Computed values

Within r2SCAN+rVV10 with HSE06 band edges, the orthorhombic Ti3B4(001)/tetragonal ZnF2(110) interface (remark: this method failed a lab check: a barrier's change between two metals on one substrate) is found to have a Φ_Bn of 1.40 eV and a Φ_Bp of 4.75 eV.
the cubic ScPd3(111)/trigonal Ge2Sb2Te5(0001) interface was studied in r2SCAN+rVV10 with HSE06 band edges (remark: this method failed a lab check: a barrier's change between two metals on one substrate), where its Φ_Bn equals -0.06 eV and its Φ_Bp equals 0.39 eV.
Within r2SCAN with HSE06 band edges, Mo2N on an InGaP2(001) substrate (remark: this method failed its lab check) is found to have a Φ_Bn of 0.90 eV and a Φ_Bp of 0.84 eV.
Within r2SCAN+rVV10 with HSE06 band edges, Sn(100) deposited on MoO3(100) is found to have a Φ_Bn of 0.40 eV.
Within r2SCAN+rVV10 with HSE06 band edges, the CrSi2-type TaGe2(10-10)/tetragonal CdSnAs2(110) interface (remark: this method failed a lab check: a barrier's change between two metals on one substrate) is found to have a Φ_Bn of -0.230 eV and a Φ_Bp of 0.422 eV.
Within r2SCAN+rVV10 with HSE06 band edges, the cubic LaMg2(100)/tetragonal Ca4As2O(001) interface (remark: this method failed a lab check: a barrier's change between two metals on one substrate) is found to have a Φ_Bn of 0.58 eV and a Φ_Bp of 1.28 eV.
Pd3B on a 6H-SiC(0001) substrate was studied in r2SCAN with HSE06 band edges (remark: this method failed its lab check), where its Φ_Bn equals 1.06 eV and its Φ_Bp equals 1.85 eV.
Fm-3m Co2FeAl(110) on F-43m AlAs(110) was studied in r2SCAN+rVV10 with HSE06 band edges (remark: this method failed a lab check: a barrier's change between two metals on one substrate), where its Φ_Bn equals 0.76 eV and its Φ_Bp equals 1.22 eV.
Within r2SCAN+rVV10 with HSE06 band edges, single-layer SnSe supported on Au(100) (remark: this method failed a lab check: a barrier's change between two contacts, against spectra) is found to have a Φ_Bn of 0.909 eV and a Φ_Bp of 0.636 eV.
R-3m MoB2(01-12) on P-6m2 InSe(0001) was studied in r2SCAN+rVV10 with HSE06 band edges (remark: this method failed a lab check: a barrier's change between two metals on one substrate), where its Φ_Bn equals -0.11 eV and its Φ_Bp equals 1.21 eV.
Within r2SCAN+rVV10 with HSE06 band edges, the cubic TiN(100)/chalcopyrite MgGeP2(101) interface (remark: this method failed a lab check: a barrier's change between two metals on one substrate) is found to have a Φ_Bn of 1.07 eV and a Φ_Bp of 1.02 eV.
P63/mmc MnSb(10-11) on P63mc MgTe(10-10) was studied in r2SCAN+rVV10 with HSE06 band edges (remark: this method failed a lab check: a barrier's change between two metals on one substrate), where its Φ_Bn equals 1.36 eV and its Φ_Bp equals 1.75 eV.
Within r2SCAN with HSE06 band edges, TaIr3 on GaAs(110) (remark: this method failed its lab check) is found to have a Φ_Bn of 0.66 eV and a Φ_Bp of 0.57 eV.
Within r2SCAN+rVV10 with HSE06 band edges, the trigonal Ag2F(10-10)/orthorhombic MoO3(100) interface (remark: this method failed a lab check: a barrier's change between two metals on one substrate) is found to have a Φ_Bn of 0.273 eV and a Φ_Bp of 2.93 eV.
Within r2SCAN+rVV10 with HSE06 band edges, the face-centered cubic Au(100)/L-Mg2NF(001) interface (remark: this method failed a lab check: a barrier's change between two metals on one substrate) is found to have a Φ_Bn of 2.25 eV and a Φ_Bp of 1.42 eV.
the B2 SmRh(110)/rock-salt NiO(100) interface was studied in r2SCAN+rVV10 with HSE06 band edges (remark: this method failed a lab check: a barrier's change between two metals on one substrate; 4f levels left out), where its Φ_Bn equals 2.34 eV and its Φ_Bp equals 2.29 eV.
Within r2SCAN+rVV10 with HSE06 band edges, the tetragonal NbRu(101)/zircon-type HfSiO4(110) interface (remark: this method failed a lab check: a barrier's change between two metals on one substrate) is found to have a Φ_Bn of 2.49 eV and a Φ_Bp of 4.80 eV.
the monoclinic HfTe3(001)/tetragonal Ga2Te5(121) interface was studied in r2SCAN+rVV10 with HSE06 band edges (remark: this method failed a lab check: a barrier's change between two metals on one substrate), where its Φ_Bn equals 0.93 eV and its Φ_Bp equals 0.57 eV.
Within r2SCAN+rVV10 with HSE06 band edges, the tetragonal Hf5Te4(110)/trigonal AgScSe2(10-14) interface (remark: this method failed a lab check: a barrier's change between two metals on one substrate) is found to have a Φ_Bn of 1.46 eV and a Φ_Bp of -0.11 eV.
Within r2SCAN with hybrid band edges, GaP with an amorphous BaO overlayer (remark: a learned potential made the glass; this method failed its lab check) is found to have an electron tunneling barrier of 0.164 eV and a hole tunneling barrier of 1.295 eV.
Within r2SCAN with HSE06 band edges, Au on InP(110) (remark: this method failed a lab check: a barrier's change between two contacts on one III–V crystal; this method failed a lab check: a barrier's change between two nitrides or other such compounds on Si or Ge) is found to have a Φ_Bn of 0.528 eV and a Φ_Bp of 0.808 eV. When Au on InP is measured, the Schottky barrier for electrons is 0.49 eV (300 K, n-type) and the Schottky barrier for holes is 0.77 eV (interface Fermi level relative to valence band maximum).
Within r2SCAN+rVV10 with HSE06 band edges, the hexagonal Tb(0001)/hexagonal ZnO(10-10) interface (remark: this method failed a lab check: a barrier's change between two metals on one substrate; 4f levels left out) is found to have a Φ_Bn of -0.475 eV and a Φ_Bp of 3.00 eV.
Within r2SCAN+rVV10 with HSE06 band edges, the trigonal Ag2F(10-10)/orthorhombic AlGaN2(100) [wurtzite (11-20)] interface (remark: this method failed a lab check: a barrier's change between two metals on one substrate) is found to have a Φ_Bn of 2.82 eV and a Φ_Bp of 1.57 eV.
Within r2SCAN+rVV10 with HSE06 band edges, the cubic MgPd(111)/InSe(0001) [P-6m2] interface (remark: this method failed a lab check: a barrier's change between two metals on one substrate) is found to have a Φ_Bn of -0.11 eV and a Φ_Bp of 1.21 eV.